DFT results

- monoclinic Sr4Cu2O7 (space group P2_1/c), native Cu interstitial: r2SCAN with HSE06 band edges (remark: further charges may be stable) free-to-bound emission linewidth at 300 K (electron capture in charge state +3) 0.43 eV
- tetragonal Zr2Ti2Mn3Rh (space group P4/mmm), 4/4 superlattice: r²SCAN (remark: doubtful) ΔHf -0.29 eV atom⁻¹
- Ti5Rh4Pt (space group P4/mmm): r²SCAN elastic stiffness constant C11 300 GPa, elastic stiffness constant C12 111 GPa, elastic stiffness constant C13 162 GPa, elastic stiffness constant C33 292 GPa, elastic stiffness constant C44 66.8 GPa, elastic stiffness constant C66 48.8 GPa
- rhombohedral Ca7SeBr12 (space group R-3): r2SCAN+rVV10 energy above hull (E_hull) 20 meV per atom, cohesive energy Ec 4.08 eV atom⁻¹, volumetric mass density 3.37 g/cc
- cubic Cs3Pb4F12 (space group Im-3m): r²SCAN Vzz at the F nucleus 7.67 ×10²¹ V/m², ηQ(F) 0.05
- C3HO6Tb (space group Pnma): r2SCAN and r2SCAN+rVV10 (remark: has imaginary modes) ε∞ 2.90, ionic part of the relative permittivity 3.63, index of refraction (n) 1.70, Δn 0.046, normal-incidence reflectivity from ε∞ 0.068, electronic polarizability 11.1 Å³ per formula unit
- Lu2NS (space group P63/mmc): r²SCAN average interband ε₂ between 800 and 2500 nm 1.2
- orthorhombic WCoNi (space group Imm2): r²SCAN (remark: metallic, and in good metals electrons carry most of the heat) ratio of bulk modulus to shear modulus 3.65, longitudinal acoustic velocity 5.16 km s⁻¹, shear sound velocity 2.31 km s⁻¹, average acoustic velocity 2.61 km s⁻¹, Debye temperature TD 336 K, κL,min 1.0 W/mK
- Sc2Zr4In3N3 (space group C2/c): r²SCAN unscreened plasma frequency 3.09 eV, root-mean-square Fermi velocity 5.10 ×10⁵ m/s, resistivity–mean free path product (ρλ) 27.4 ×10⁻¹⁶ Ω m², ħω_p,min 1.88 eV, maximum plasma energy ħω_p 3.57 eV, resistivity scaling figure of merit ρλ for the best axis 20.8 ×10⁻¹⁶ Ω m²
- rhombohedral Mg2SnS (space group R-3m): r²SCAN ε2^inter(0.5 eV) 0.00, ε2^inter(0.75 eV) 0.01, ε2^inter(1 eV) 0.24, ε2^inter(1.25 eV) 0.63, ε2^inter(1.5 eV) 8.2, ε2^inter(2 eV) 7.8
- cubic LuNi2O4(100) (space group Fd-3m), terminated by half a plane of Lu over 2 O: r²SCAN surface energy 1.15 J/m^2
- hexagonal Ba3YB9O18 (space group P6_3/m), hole carriers: r2SCAN with spin–orbit coupling (remark: The holes are so heavy that they may hop rather than move in bands, which the calculation assumes) S (300 K, doping 1e+18 cm⁻³) 715 uV/K, S (300 K, doping 1e+19 cm⁻³) 516 uV/K, S (300 K, doping 1e+20 cm⁻³) 318 uV/K, S (300 K, doping 1e+21 cm⁻³) 122 uV/K
- tetragonal In4Sb3Se (space group I-42m): r²SCAN ħω_p,a 3.1 eV, c-axis plasma frequency 2.4 eV
- tetragonal FeCo2Ga4 (space group I4/mmm): r²SCAN Vzz at the Ga nucleus 8.42 ×10²¹ V/m², ηQ(Ga) 0.36, magnitude of the Ga quadrupole coupling constant 34.8 MHz, highest pure quadrupole resonance frequency of gallium 17.8 MHz
- monoclinic Ba2In2Bi2As (space group C2/m): r2SCAN+rVV10 electronic DOS at the Fermi energy 0.27 per eV per atom
- monoclinic Ag3BiCd2O6 (space group C2/m), neutral missing Ag atom, Wyckoff position 4g (0, 0.35, 0), Ag-rich limit: r²SCAN E_f (unrelaxed) 1.81 eV, change in total magnetic moment 0.0 Bohr magnetons